{"compound": "BaMgHg₂Al₂", "space_group": "P-3m1", "method": "HSE06", "lowest ω_opt(Γ) (< 0 if imaginary) [1/cm]": 30.11}